Q: What does r2SCAN meta-GGA give for tetragonal Sc-Pd-Zn compound Sc3Pd12Zn in P4/mmm?
A: The CIELAB lightness L* is 81, the CIELAB a* is -4, the yellowness (b*) is -8 and the C* is 9.